Computed values

Mn2PtGa (space group P4/mmm) | r²SCAN | bulk elastic modulus 136 GPa
RbBaTaS4 (space group Pnma) | r2SCAN+rVV10 | bulk elastic modulus 30 GPa
delafossite CuScO2 (space group R-3m) | r2SCAN+U+rVV10 | bulk elastic modulus 151 GPa
Hf3N4 (space group C2/m) | PBEsol | bulk elastic modulus 214 GPa [experiment: Hf3N4 (phase not stated): bulk modulus = 227 GPa]
CdTa2O6 (space group P42/mnm) | r²SCAN | bulk elastic modulus 205 GPa
Hf2CuAuGa2 (space group P3m1) | r²SCAN | bulk elastic modulus 141 GPa
Ba2C3 (space group C2/m) | r²SCAN | bulk elastic modulus 49 GPa
Pt2Te3 (space group R-3m) | r2SCAN+rVV10 | bulk elastic modulus 64 GPa
TaIr3 (space group P63/mmc) | r²SCAN | bulk elastic modulus 351 GPa
Sc4Pd2PtAu (space group R-3m) | r²SCAN | bulk elastic modulus 127 GPa
Sr3Pd4Zn4 (space group Immm) | r²SCAN | bulk elastic modulus 64 GPa
Ni2Mn3O8 (space group C2/m) | r2SCAN+U+rVV10 | bulk elastic modulus 161 GPa